Simulation summary

crystal, method, remark, result
WSi2N4/Mo0.25W0.75S2 vdW heterojunction, r2SCAN+rVV10 with HSE06 band edges, -, conduction band offset Ec(WSi2N4) − Ec(Mo0.25W0.75S2) 0.967 eV
YOBr/Bi2Te3 vdW heterojunction, r2SCAN+rVV10 with HSE06 band edges, -, conduction band offset Ec(YOBr) − Ec(Bi2Te3) 2.84 eV
PtSeS/Mo0.25W0.75Te2 vdW heterojunction, r2SCAN+rVV10 with HSE06 band edges, -, conduction band offset Ec(PtSeS) − Ec(Mo0.25W0.75Te2) -0.847 eV
MgAl2Se4 on GaSe, r2SCAN+rVV10 with HSE06 band edges, -, conduction band offset Ec(MgAl2Se4) − Ec(GaSe) 0.0765 eV
WSeTe on WTeSe, r2SCAN+rVV10 with HSE06 band edges, -, conduction band offset Ec(WSeTe) − Ec(WTeSe) 0.677 eV
PtSe2/Mo0.25W0.75S2 vdW heterojunction, r2SCAN+rVV10 with HSE06 band edges, -, conduction band offset Ec(PtSe2) − Ec(Mo0.25W0.75S2) -0.227 eV
ZrSSe/MoSTe vdW heterojunction, r2SCAN+rVV10 with HSE06 band edges, "unreliable, as it has next to no gap", conduction band offset Ec(ZrSSe) − Ec(MoSTe) -1.19 eV
WS2/MoTeSe vdW heterojunction, r2SCAN+rVV10 with HSE06 band edges, -, conduction band offset Ec(WS2) − Ec(MoTeSe) 0.368 eV
GaS/In2Se3-tet vdW heterojunction, r2SCAN+rVV10 with HSE06 band edges, -, conduction band offset Ec(GaS) − Ec(In2Se3-tet) 0.452 eV
MoSeTe/PtTeS vdW heterojunction, r2SCAN+rVV10 with HSE06 band edges, "unreliable, as it has next to no gap", conduction band offset Ec(MoSeTe) − Ec(PtTeS) 1.49 eV
MoSe2/PdSe2 vdW heterojunction, r2SCAN+rVV10 with HSE06 band edges, -, conduction band offset Ec(MoSe2) − Ec(PdSe2) -0.130 eV
CdBr2/HfNI vdW heterojunction, r2SCAN+rVV10 with HSE06 band edges, -, conduction band offset Ec(CdBr2) − Ec(HfNI) 0.304 eV
MoTeS/MoSTe vdW heterojunction, r2SCAN+rVV10 with HSE06 band edges, "unreliable, as it has next to no gap", conduction band offset Ec(MoTeS) − Ec(MoSTe) -1.13 eV
phosphorene/PbFI vdW heterojunction, r2SCAN+rVV10 with HSE06 band edges, -, conduction band offset Ec(phosphorene) − Ec(PbFI) 0.367 eV
GaS on ZrNCl, r2SCAN+rVV10 with HSE06 band edges, -, conduction band offset Ec(GaS) − Ec(ZrNCl) 1.02 eV
HfNI/PtSe2 vdW heterojunction, r2SCAN+rVV10 with HSE06 band edges, -, conduction band offset Ec(HfNI) − Ec(PtSe2) 0.183 eV
GaTe on SnS2, r2SCAN+rVV10 with HSE06 band edges, -, conduction band offset Ec(GaTe) − Ec(SnS2) 1.361 eV
PtSSe/WS2 vdW heterojunction, r2SCAN+rVV10 with HSE06 band edges, -, conduction band offset Ec(PtSSe) − Ec(WS2) -0.096 eV
ZrS2/WSe2 vdW heterojunction, r2SCAN+rVV10 with HSE06 band edges, -, conduction band offset Ec(ZrS2) − Ec(WSe2) -1.42 eV
MoTeSe/Mo0.5W0.5S2 vdW heterojunction, r2SCAN+rVV10 with HSE06 band edges, -, conduction band offset Ec(MoTeSe) − Ec(Mo0.5W0.5S2) -0.158 eV